DFT results

We ran phonons alone in r2SCAN, at 300 K on PmMg2Cu4Ge4 (I4/mmm) and found that its mean free path of electrons at 300 K in r2SCAN is 12.4 nm.
We ran phonons alone in r2SCAN, at 300 K on Sc3MgIr2 (P4/mmm) and found that its mean free path of electrons at 300 K in r2SCAN is 12.7 nm.
When L12 YPt3 is calculated with phonons alone in r2SCAN, at 300 K, the mean free path of electrons at 300 K in r2SCAN is 11.0 nm.